According to r2SCANh, tetragonal LiOH (No. 129) has a calculated E_gap of 5.79 eV. At the r2SCAN with HSE06 band edges level, a Ga-site vacancy (V(Ga)) in orthorhombic InGa2N3 (No. 36) (remark: further charges may be stable) shows a number of unpaired electrons in the +3 charge state of 0.00, a number of unpaired electrons in the +2 charge state of 1, a number of unpaired electrons in the +1 charge state of 0.00, a number of unpaired electrons in the 0 charge state of 3, a number of unpaired electrons in the -1 charge state of 2 and a number of unpaired electrons in the -2 charge state of 1. At the r2SCAN shifted to the HSE06 gap + SOC level, trigonal CsMgSbCl6 (No. 149) shows a direct-transition absorption onset at α = 1 × 10⁴ cm⁻¹ of 4.10 eV, a calculated offset of the absorption onset above the band gap of 0.02 eV, a direct-transition absorption onset at α = 10 × 10⁴ cm⁻¹ of 4.12 eV, a direct absorption coefficient at 589 nm of 0.00 per μm and a photovoltaic efficiency limit of a 0.5 μm film from direct optical transitions of 0.0 %. At the r2SCAN level, rhombohedral Mg2ZrTiO6 (No. 146) shows an atomic volume of 10.8 Å^3/atom. According to HSE06, O migration by the vacancy mechanism in Y2O3 (bixbyite, charge +2) (remark: not checked against measurements) has an activation energy for one hop over the second-shortest distance (2.93 Å) of 1.12 eV. According to r2SCAN, monoclinic Bi2(SO4)(TeO3)2 (No. 15) has an rms displacement of Bi along the a axis at 298 K of 0.129 angstrom, a root mean square displacement (RMSD) of Bi along the crystallographic b axis at 298 K of 0.106 angstrom, a square root of the c-axis mean-square displacement (MSD) of Bi at 298 K of 0.098 angstrom, an rms displacement of Te along the a axis at 298 K of 0.105 angstrom, a root mean square displacement (RMSD) of Te along the crystallographic b axis at 298 K of 0.113 angstrom and a square root of the c-axis mean-square displacement (MSD) of Te at 298 K of 0.093 angstrom. At the r2SCAN level, orthorhombic ZrTa3 (No. 65) shows a calculated band gap in the presence of spin-orbit coupling of 0.00 eV. According to rev-vdW-DF2, rhombohedral ZrSe2 (No. 166) (-1.5% equibiaxial strain in (0001)) has an atomic volume of 25.5 Å^3/atom. According to PBEsol, a neutral Al-on-In antisite (Al(In)) in orthorhombic Sc5In2AlN8 (No. 21) (48-atom cell, chemical potentials of the pure elements) has a formation energy of -2.86 eV. At the r2SCAN+rVV10 level, monoclinic La6Sb3As2Se (No. 12) shows a principal component of the electric field gradient at the arsenic site of -0.79 ×10²¹ V/m², an asymmetry parameter of the electric field gradient at As of 0.53, an As quadrupolar coupling magnitude of 5.94 MHz, a highest NQR transition frequency for As of 3.11 MHz, a principal component of the electric field gradient at the selenium site of -1.59 ×10²¹ V/m² and an asymmetry parameter of the electric field gradient at Se of 0.67. According to r2SCAN + SOC, Cs2RhCl2F4 (I4/mmm) has a spin magnetization μ₀M of 0.06 T. According to r2SCAN, the (0001) hexagonal K3Ta3Si2O13 surface (No. 189) has an E_surf of 0.70 J/m². According to r2SCAN, Ir11Zn6B6 (Pmmm) has an unscreened free-carrier plasma energy ħω_p of 3.06 eV, a lowest principal unscreened plasma frequency of 2.53 eV, a lowest-energy plasmon of 23.94 eV, a solar absorptance α_s (opaque) of 49 %, a visible light transmittance of a 10 nm film of 26 % and a width of the hyperbolic region of 0.00 eV. At the PBEsol level, the (100) surface of Ga2Al3O8 (C2/m) (4.5 Å film) shows a work function of 6.51 eV. According to OFR2, SnZn4Se5 (I4/mmm) (at 15 GPa) has a DOS within ~0.2 eV of E_F of 0.193 states/eV per atom. According to HSE06 + SOC, p-type carriers in orthorhombic BaS3 (No. 18) has a Seebeck coefficient (1e+18 cm⁻³ doping, 300 K) of 659 μV K⁻¹, a Seebeck coefficient (1e+19 cm⁻³ doping, 300 K) of 461 μV K⁻¹, a Seebeck coefficient (1e+20 cm⁻³ doping, 300 K) of 265 μV K⁻¹ and a Seebeck coefficient (1e+21 cm⁻³ doping, 300 K) of 93 μV K⁻¹. At the LDA level, BaSr2Cd2O5 (C2/m) shows a ΔH_f of -2.50 eV/atom. At the r2SCAN level, hexagonal CrN (No. 194) (at a temperature of 300 K) shows a size of cubic forces relative to harmonic forces in per cent for classical thermal motion of 12, a percentage contribution of four-phonon processes to the scattering of heat-carrying phonons of 5 and a percentage of κ_lat carried by phonon coherences of 0.00. At the PBEsol level, monoclinic NaGaBr3 (No. 12) shows a ΔH_f of -1.20 eV/atom. At the r2SCAN level, hexagonal Zr6NiSn2H10 (No. 190) shows a stiffness matrix element C11 of 205 GPa, a stiffness matrix element C12 of 85.3 GPa, a stiffness matrix element C13 of 90.4 GPa, a stiffness matrix element C33 of 210 GPa and a stiffness matrix element C44 of 51.5 GPa. According to HSE06, triclinic Tl3PuSb2S6 (No. 2) has a calculated smallest valence-to-conduction band separation at the same k-point of 1.82 eV. According to r2SCAN, orthorhombic Zr2As2TeS (No. 44) has an avg. Bader vol. (Zr) of 13.8 Å³, an avg. Bader vol. (As) of 23.9 Å³, an avg. Bader vol. (Te) of 28.4 Å³ and an avg. Bader vol. (S) of 24.3 Å³. At the r2SCAN+rVV10 level, hexagonal Y2AgAuS4 (No. 187) shows a principal component of the electric field gradient at the silver site of -23.2 ×10²¹ V/m², an asymmetry parameter of the electric field gradient at Ag of 0.00, a principal component of the electric field gradient at the yttrium site of 2.23 ×10²¹ V/m² and an asymmetry parameter of the electric field gradient at Y of 0.00. At the r2SCAN+U level, Ba3ZnPu2O9 (P-3m1) shows a largest local spin moment inside an integration sphere of 2.75 μB, an average spin splitting in the highest 1 eV of occupied states of 0.010 eV, a mean spin splitting ⟨ΔE_s⟩ of the empty bands (lowest 1 eV) of 0.002 eV and a stabilization energy of the best altermagnetic state over the best competing magnetic state of 1.4 meV per magnetic atom. At the r2SCAN level, Dy4Si3S12 (P21/c) shows a m_h* (∥ b) of 1.7 m₀, a hole effective mass along the a axis of 3.6 m₀ and an out-of-plane hole effective mass (⊥ ab) of 22 m₀. According to r2SCAN + SOC, holes in sulvanite-type Cu3TaS4 (P-43m) has a Seebeck coefficient (1e+18 cm⁻³ doping, 300 K) of 568 μV K⁻¹, a Seebeck coefficient (1e+19 cm⁻³ doping, 300 K) of 374 μV K⁻¹, a Seebeck coefficient (1e+20 cm⁻³ doping, 300 K) of 206 μV K⁻¹ and a Seebeck coefficient (1e+21 cm⁻³ doping, 300 K) of 79 μV K⁻¹. According to TASK, an Ag-for-Mg substitution (Ag(Mg)) in tetragonal MgPt2Al (No. 139) (site fraction 1/8) has a DOS within ~0.4 eV of E_F of 0.229 states/eV per atom. According to r2SCAN, ScHf2Ti3 (P-62m) has a DOS(E_F) of 0.69 per eV per atom. According to MACE-MPA-0 (machine-learned potential), triclinic HfTiMo2O10 (No. 2) has an atomic volume of 16.1 Å^3/atom. According to r2SCAN, hexagonal RuNi2Cu (No. 187) ([1-100] axis strained by -2.25%, remaining dimensions unchanged) has an electron-phonon coupling constant λ of 0.288 and a mean free path l_e of conduction electrons at 300 K of 8.024 nm. At the PBEsol+DMFT level, rhombohedral Mn2Co3 (No. 166) shows a largest lasting magnetic moment of any d shell in the paramagnetic regime of 3.406 μB and a largest unscreened (instantaneous) d-shell local moment of 3.598 μB. According to SCAN+rVV10, MgZn4Se5 (R3m) has an average electron effective mass of 0.13 m₀.